Simulation summary

Zn3InAlN4 (zinc indium aluminum nitride) in P63mc, no. 186; r2SCAN meta-GGA; D_calc 5.93 g/cc; decomposition energy (negative if stable) 101 meV atom⁻¹; crystal binding energy relative to isolated atoms 3.58 eV/atom
KPb2CuF8 (potassium lead copper fluoride) in P-1, no. 2; r²SCAN shifted to the HSE06 gap; calculated onset energy in excess of the band gap Eg 0.05 eV; absorption threshold for vertical transitions at α = 10 μm⁻¹ 1.55 eV; theoretical maximum power conversion efficiency of a 0.5 μm thick solar cell from direct absorption 28.9 %
Ti4Mn2C in Fd-3m; r2SCAN meta-GGA; volume 14.0 Å³/atom
intermetallic Hf2Cu4ZnAl in P-3m1, no. 164; r2SCAN meta-GGA; wavelength of the reflectance dip 670 nm; R_min at the reflectivity dip 45 %
SiGeO4 in I-4, no. 82; GLLB-SC; calculated Eg 8.55 eV
PbAuO2 (lead gold oxide) in P-1, no. 2; GLLB-SC; calculated GLLB-SC band gap 0.97 eV
intermetallic Ti2V2Pd in I4/mmm, no. 139; r2SCAN meta-GGA; elastic modulus c11 247 GPa; elastic modulus c12 124 GPa; elastic modulus c13 129 GPa; elastic modulus c33 246 GPa; elastic modulus c44 51.6 GPa; elastic modulus c66 65.8 GPa
RhPtP (rhodium platinum phosphide) in Pcca, no. 54; HSE06 hybrid DFT; calculated band-gap energy (incl. SOC) 0.00 eV